Calculated properties

Crystal & Symmetry & Theory & Unit cell volume (Z = 4) [Å³] \\
\hline
Ba$_3$Er$_2$P$_4$S$_{16}$ & #60 & vdW-DF3-opt2 & 2417 \\